Gd3Ir in Pnma by r2SCAN => local magnetic moment on Ir -0.14 μ_B
BaSn3Te4 in Cmmm, electron carriers by r2SCAN+SOC (remark: The undoped crystal's own electrons and holes change the coefficient by 10 μV/K or more up to 10¹⁸ per cm³ at 600 K and up to 10¹⁹ at 900 K, and the second set's often at heavier doping and lower temperature too. Those values hang on the gap, and on giving electrons and holes the same relaxation time. r2SCAN usually makes a gap too narrow. HSE06 gives these bands a gap of 0.41 eV) => thermopower at 300 K for a doping level of 1e+18 cm⁻³ -242 μV K⁻¹, thermopower at 300 K for a doping level of 1e+19 cm⁻³ -117 μV K⁻¹, thermopower at 300 K for a doping level of 1e+20 cm⁻³ -67 μV K⁻¹
Pt5NiPd4 in P4/mmm by PET-OMat-S (machine-learned potential) => Hill shear modulus 53.55 GPa, isotropic Young's modulus in the Voigt–Reuss–Hill (VRH) scheme 147.8 GPa, elastic modulus C11 308.3 GPa, elastic modulus C12 140.0 GPa, elastic modulus C13 178.9 GPa, elastic modulus C33 240.2 GPa
Ti2CrCo in P4/mmm by r2SCAN => elastic tensor component C11 284 GPa, elastic tensor component C12 76.3 GPa, elastic tensor component C13 81.0 GPa, elastic tensor component C33 250 GPa, elastic tensor component C44 91.0 GPa, elastic tensor component C66 79.7 GPa
WSe2 monolayer contacted by TiSe2 by r2SCAN+rVV10 => unrelaxed work of separation W_sep 0.285 J/m2, interfacial spacing 3.46 Å, WF of the contact 5.52 eV, shift of the vacuum level caused by the 2D overlayer -0.245 eV
diamond cubic Si in Fd-3m, arsenic substitutional (As_Si) by HSE06 => total spin moment for q = +1 0 μ_B
C15 LaMg2 in Fd-3m by r2SCAN => EPC constant λ 0.55, relative contribution of the three lowest phonon branches to λ 49 %, SC transition temperature (Tc) 0.97 K, anisotropic superconducting transition temperature 1.0 K, superconducting transition temperature from the McMillan formula 1.1 K, Allen-Dynes superconducting critical temperature 1.1 K; vs experimental value: superconducting temperature 1.05 K (C15)
Rb3Er3PaS8 in R-3m by r2SCAN+rVV10 (remark: 4f levels left out) => E_above_hull 11 meV per atom, calculated density 4.87 g cm⁻³, M_tot (excl. 4f) 0.00 μB per formula unit, formation energy per atom including spin-orbit coupling -2.110 eV/atom
crystalline Nb3Mg in contact with amorphous HfO2, with 7 interfacial O atoms per nm² by r2SCAN with HSE06 band edges (remark: a learned potential made the glass; doubtful) => Φ_Bp 4.406 eV
amorphous Al2SiO5, O vacancy, mean over sites by HSE06 (remark: this method missed its lab check; a learned potential made the glass; HSE06 spreads holes too much in silica) => vertical (Franck–Condon) +1 → +2 transition level above the VBM 0.95 eV, E_c − E_vert(+1→+2) 4.79 eV, vertical (Franck–Condon) +1 → 0 transition level above the VBM 5.37 eV, E_c − E_vert(+1→0) 0.37 eV, vertical (Franck–Condon) -1 → 0 transition level above the VBM 3.03 eV, E_c − E_vert(-1→0) 2.71 eV
Ti4Ta2C3P3 in C2/c by r2SCAN => DOS at E_F 0.29 per eV per atom
LaZr4Se8 in R-3m by r2SCAN+rVV10 => shear modulus G 32.4 GPa, elastic modulus 80.3 GPa, Poisson ratio (ν) 0.24, calculated density 5.44 g cm⁻³, bulk modulus −V(∂P/∂V) 49.7 GPa, A^U 1.1